DFT results

Ca$_{2}$MnAl$_{2}$Si$_{4}$BO$_{16}$ (space group No. 2); r2SCAN+U; energy above hull: 77 meV/atom; density: 3.30 g/cm³
Ca4NF5 (space group Immm), at 300 K; r2SCAN; median free path (heat carriers): 8.9 nm; median speed (heat carriers): 3.0 km/s; median lifetime (heat carriers): 3.0 ps
RbAg2Br3 (space group Cmcm); r2SCAN+rVV10 shifted to the HSE06 gap; refractive index at 589 nm (along a): 1.93; refractive index at 589 nm (along b): 1.97; refractive index at 589 nm (along c): 1.92
RbY2InS4 (space group P-6m2), -1% biaxial strain in the (11-20) plane; HSE06; computed band gap: 2.34 eV